Computed values

Ba3Ge4P6 in P2_1/m, monoclinic | r2SCAN+rVV10 | ⟨V_Bader⟩(Ba) 26.9 Å³ | ⟨V_Bader⟩(Ge) 17.8 Å³ | ⟨V_Bader⟩(P) 29.2 Å³
ordered Mg0.75Zn0.25O in P-43m, cubic, oxygen vacancy, at the chemical potential limit most favorable to the defect | r2SCAN with HSE06 band edges (remark: further charges may be stable) | E_f(q = +2, E_F = E_VBM) -2.22 eV | E_f(q = +1, E_F = E_VBM) -0.16 eV | E_f(q = 0, E_F = E_VBM) 2.55 eV
Ba2SrPbS4 in Imma | r2SCAN+rVV10 | theoretical band gap 2.39 eV
Na3MnSb2Se6 in C2/m, monoclinic | DFT-r2SCAN | unsigned on-site spin magnetic moment (Mn, w/ SOC) 4.39 Bohr magnetons | total spin magnetization with SOC 4.41 μB per formula unit
CoIrCuSi in F-43m, cubic | DFT-r2SCAN | net spin moment 0.00 μB/atom
CsAlP2Se7 in C2, monoclinic | r2SCAN+rVV10 | ⟨V_Bader⟩(Cs) 38.8 Å³ | ⟨V_Bader⟩(Al) 5.6 Å³ | ⟨V_Bader⟩(P) 15.0 Å³ | ⟨V_Bader⟩(Se) 34.3 Å³
wurtzite cadmium(II) sulfide in P6_3mc, hexagonal, sulfur-on-cadmium antisite defect | r2SCAN+rVV10 with HSE06 band edges | (+2/+1) charge transition level above the VBM 0.12 eV | (+2/+1) charge transition level below the CBM 2.11 eV | (+1/0) charge transition level above the VBM 0.68 eV | (+1/0) charge transition level below the CBM 1.55 eV | (0/−1) charge transition level above the VBM 1.82 eV | (0/−1) charge transition level below the CBM 0.41 eV
RhTi2Te4 in C2/m, monoclinic | DFT-r2SCAN | stiffness coefficient c11 128 GPa | stiffness coefficient c12 43.9 GPa | stiffness coefficient c13 34.8 GPa | stiffness coefficient c22 115 GPa | stiffness coefficient c23 45.7 GPa | stiffness coefficient c33 115 GPa
TaCu in Pmmn | DFT-r2SCAN | volume-normalised absorption cross-section of a small spherical particle in water over 400–700 nm 9.7 μm²/μm³ | volume-normalised absorption cross-section of a small spherical particle in water over 700–1350 nm 4.3 μm²/μm³
Ba3WN4 in Pbca | DFT-r2SCAN | convex hull distance ΔE_hull 0.0 meV atom⁻¹ | cohesive energy E_c 5.29 eV atom⁻¹ | theoretical density 6.24 g cm⁻³ | formation energy per atom including spin-orbit coupling -1.134 eV atom⁻¹
SrNiRhGe2 in I-4m2, tetragonal | DFT-r2SCAN | Sr 4d contribution to N(E_F) in states per eV per Sr atom 0.36 | Ni 3d contribution to N(E_F) in states per eV per Ni atom 0.57 | Rh 4d contribution to N(E_F) in states per eV per Rh atom 0.63 | Ge 4s contribution to N(E_F) in states per eV per Ge atom 0.039 | Ge 4p contribution to N(E_F) in states per eV per Ge atom 0.38
Sc2TlP in R-3m, rhombohedral | DFT-r2SCAN | number of 3d electrons per scandium atom in filled states 1.8 | scandium 3d band centre (filled states only, Fermi level at zero) -2.20 eV | number of 6s electrons per thallium atom in filled states 1.5 | thallium 6s band centre (filled states only, Fermi level at zero) -6.49 eV | number of 6p electrons per thallium atom in filled states 2.3 | thallium 6p band centre (filled states only, Fermi level at zero) -1.68 eV
RbGeIO6 in P312, trigonal | DFT-r2SCAN | mean phonon frequency ⟨ω⟩ for Rb atoms 81 1/cm | mean phonon frequency ⟨ω⟩ for Ge atoms 276 1/cm | mean phonon frequency ⟨ω⟩ for I atoms 274 1/cm | mean phonon frequency ⟨ω⟩ for O atoms 482 1/cm
InAlSnF6 in Cm, monoclinic, free carriers (electrons) | HSE06 + SOC | Seebeck coefficient at 900 K and a carrier concentration of 1e+18 cm⁻³ -716 uV/K | Seebeck coefficient at 900 K and a carrier concentration of 1e+19 cm⁻³ -518 uV/K | Seebeck coefficient at 900 K and a carrier concentration of 1e+20 cm⁻³ -325 uV/K | Seebeck coefficient at 900 K and a carrier concentration of 1e+21 cm⁻³ -157 uV/K
Y5RuSn2 in Pnma, orthorhombic | DFT-r2SCAN | minimum Y–Ru interatomic distance 2.75 Å | minimum Y–Sn interatomic distance 3.13 Å
Cu2ZnSnS4 in I-4 | r2SCAN shifted to the HSE06 gap | static index of refraction (electronic only) 2.79 | optical dielectric constant 7.78 | refractive index at 589 nm 3.14 | long-wavelength Δn 0.026 | birefringence at 589 nm 0.094 | direct absorption onset at α = 1 μm⁻¹ 1.36 eV; vs experiment: refractive index = 2.715 (at 400 nm, 300 K, spectroscopic ellipsometry), electronic permittivity = 6.95 (Sellmeier extrapolation to infinite wavelength, spectroscopic ellipsometry)